First-principles data

We ran PET-OMat-S (machine-learned potential) on Al2O3 [No. 148] and found that its cell volume (hexagonal axes) is 276.5 Å³ and its number of formula units Z is 6.
When Pb2CuAuO4 [No. 123] is calculated with HISS, the unit cell volume is 119.8 Å³ and the number of formula units Z is 1.
We ran PBE+D3(BJ) on Hf2S2TeSe [P3m1] and found that its volume of the unit cell is 288.3 Å³ and its number of atoms in the cell is 12.
When YRuGe [No. 139] is calculated with r²SCAN, the volume of the unit cell is 237.7 Å³ and the number of atoms in the cell is 12.
When Cu2Au3Sn [No. 65] is calculated with PBEsol, the volume of the unit cell (Z = 2) is 193.1 Å³ and the volume per atom is 16.09 Å³.
We ran r²SCAN on BaTiO3 [No. 20] and found that its volume of the conventional unit cell is 547.6 Å³ and its number of formula units Z is 8.
We ran r²SCAN on SrCaMg8Ge6 [No. 139] and found that its unit-cell volume is 709.3 Å³ and its number of formula units Z is 2.
We ran r²SCAN on Cu2Ga4Te7 [C2] and found that its unit-cell volume is 756.1 Å³, its number of formula units Z is 2 and its volume per atom is 29.08 Å³.
When Sr2TeSe2 [No. 139] is calculated with AM05, the unit cell volume (10 atoms) is 302.6 Å³.
When LiCl [P63/mmc] is calculated with r²SCAN, the cell volume is 133.5 Å³ and the number of atoms in the cell is 8.
We ran BEEF-vdW on InGaBi2S2 [No. 8] and found that its volume of the unit cell is 382.4 Å³ and its number of formula units Z is 2.
We ran PBEsol on SnSb [No. 53] and found that its cell volume V is 220.9 Å³ and its number of formula units Z is 4.